Simulation summary

Ti₄Ta₄W₃ [C2/m]; r²SCAN; elastic stiffness constant C11 276 GPa; elastic stiffness constant C12 148 GPa; elastic stiffness constant C13 133 GPa; elastic stiffness constant C22 280 GPa; elastic stiffness constant C23 138 GPa; elastic stiffness constant C33 283 GPa